Simulation summary

With PET-OMat-S (machine-learned potential), we obtain for GeSi2N4 (R3m) a unit cell volume (hexagonal axes) of 378.0 Å³ and a number of atoms in the cell of 42.

Calculations on Ag6AsPS8 (Pm) with PET-OMAD-S (machine-learned potential) yield a volume of the unit cell (Z = 1) of 338.9 Å³.

With DFT (r2SCAN), we obtain for AuBrRb2 (P4/mmm) a unit cell volume of 140.0 Å³, a number of atoms in the cell of 4 and a volume per atom of 34.99 Å³.

With DFT (r2SCAN), we obtain for stillwellite-type calcium borophosphate a unit cell volume of 255.7 Å³ and a number of formula units Z of 3.

Calculations on Sr2Al(CO3)F5 (P21/c) with hybrid DFT (HSE06) yield a conventional cell volume of 626.4 Å³ and a number of formula units Z of 4.

With r2SCAN+D3(BJ), we obtain for Al2PSb (R3m) a unit cell volume (hexagonal axes) of 292.8 Å³, a number of formula units Z of 3 and a volume per atom of 24.40 Å³.

With DFT (r2SCAN), we obtain for Al2C5Hf7 (R-3m) a unit cell volume (hexagonal axes) of 624.1 Å³, a number of atoms in the cell of 42 and a volume per atom of 14.86 Å³.

Calculations on BeMgSe2 (I-42d) with hybrid DFT (HSE06) yield a unit cell volume of 341.3 Å³ and a number of formula units Z of 4.

Calculations on BaC4Mg3N8 (R-3m) with hybrid DFT (HSE06) yield a volume of the unit cell (hexagonal axes) of 623.4 Å³ and a number of atoms in the cell of 48.

With PBE+D3(BJ), we obtain for PbAl2GeO6 (P-3m1) a unit cell volume of 118.3 Å³ and a number of formula units Z of 1.

Calculations on Al3GaSe2Te2 (Cm) with r2SCAN+D3(BJ) yield a volume of the conventional unit cell of 444.9 Å³, a number of formula units Z of 2 and a volume per atom of 27.80 Å³.

With DFT (r2SCAN), we obtain for Li6BeO4 (P-43m) a cell volume (Z = 1) of 91.63 Å³.

Calculations on HfZr2N3 (P21/m) with HSEsol yield a unit cell volume (Z = 2) of 138.7 Å³.

With PBE+D4, we obtain for HgS2Zn (P-4m2) a unit cell volume of 90.48 Å³ and a number of formula units Z of 1.

Calculations on B4NiZr (Cmmm) with PET-OMat-S (machine-learned potential) yield a unit cell volume (Z = 4) of 214.1 Å³.

With PET-OMat-S (machine-learned potential), we obtain for V3ZnCu (I4mm) a cell volume (10 atoms) of 133.7 Å³.